Simulation summary

Task: estimate the DFT-r2SCAN result for Cu$_{3}$Al$_{5}$ (C2/m, no. 12) (under an applied pressure of 16 GPa).
Answer: lattice constant a 10.97 Å, lattice constant b 2.666 Å, lattice constant c 8.490 Å, density 5.411 g/cm³, mean distance to the nearest neighbour 2.494 Å and shortest distance from Cu to its first shell of neighbours 2.492 Å

Q: What does DFT-r2SCAN give for a neutral vacancy on the As sublattice ($\mathrm{v_{As}}$) in V$_{4}$As$_{3}$ (C2/m, no. 12) (Wyckoff 4i, x = 0.36, y = 0, z = 0.02, arsenic-rich growth)?
A: The unrelaxed formation energy is 3.47 eV and the change of net moment is 0.7 μB.

Q: What does r2SCAN+rVV10 give for Tl$_{3}$(SeH)$_{4}$ (P$\bar{1}$, no. 2)?
A: The band centre from the Fermi level (filled shells, Se 4p) is -2.83 eV.

Task: estimate the DFT-r2SCAN result for a (1 1 0)-oriented surface of IrPdCuGa (F$\bar{4}$3m, no. 216) (film 6.3 angstroms in thickness).
Answer: work function 5.01 eV

Task: estimate the PET-MAD-S 1.6 (machine-learned potential) result for Cu$_{2}$ZnSiTe$_{4}$ (Ama2, no. 40).
Answer: volume 26.7 Å³ per atom

Task: estimate the DFT-r2SCAN result for Ca$_{2}$PtGaO$_{6}$ (R$\bar{3}$, no. 148) (under an applied pressure of 16 GPa).
Answer: lowest optical phonon at the zone centre (negative if imaginary) 82.80 cm⁻¹

Q: What does r2SCAN+rVV10 give for C$_{14}$H$_{14}$N$_{2}$O$_{2}$S (P$\bar{1}$, no. 2)?
A: The mean electron mass is 2.40 electron masses.

Q: What does DFT (LDA) give for Sc3Au2In (P4/mmm)?
A: The density of states within about 0.2 eV of the Fermi level is 0.772 states/eV per atom.